Computed values

Within r2SCAN, a neutral Ti vacancy in Ti2GaN (P63/mmc) (Ti-rich) is found to have a unrelaxed formation energy of 3.72 eV and a change of net moment of 0.0 μB.
Within r2SCAN + SOC, MoMn2Ir (Imm2, no. 44) is found to have an orbital moments (spins along a, Ir) of 0.009 μB and an orbital moments (spins along c, Ir) of -0.014 μB.
Within r2SCAN, CaSc4Al5 (P4/mmm, no. 123) is found to have an interband ε2 (0.5 eV) of 31, an interband ε2 (0.75 eV) of 17, an interband ε2 (1 eV) of 23, an interband ε2 (1.25 eV) of 23, an interband ε2 (1.5 eV) of 33 and an interband ε2 (2 eV) of 25.
Within r2SCAN+rVV10 shifted to the HSE06 gap, K4BaV2S8 (Ibam, no. 72) is found to have a refractive index at 589 nm (along a) of 2.48, a refractive index at 589 nm (along b) of 2.56 and a refractive index at 589 nm (along c) of 2.51.
Within PBEsol, yavapaiite-type SrGeP2O8 (C2/m, no. 12) is found to have a lowest optical phonon at the zone centre (negative if imaginary) of 39.29 cm⁻¹, a mean electronic relative permittivity of 3.015 and a long-wavelength refractive index (mean over directions) of 1.736.
Within r2SCAN, Cu4PtO5 (P2/m, no. 10) (remark: without LO-TO splitting) is found to have a top optical phonon of 652 cm⁻¹.
defect chalcopyrite zinc indium telluride was studied in HSE06, where its least vertical distance from the electrons' band to the next, near its edge, in HSE06, up to 5 eV equals 0.29 eV.
Antisite Se on the Hg sublattice (Se_Hg) in MgHg3Se4 (P-43m, no. 215) was studied in HSE06, where its transition level above valence band (+2/+1) equals 0.34 eV, its transition level below conduction band (+2/+1) equals 0.43 eV, its transition level above valence band (+1/0) equals 0.38 eV and its transition level below conduction band (+1/0) equals 0.38 eV.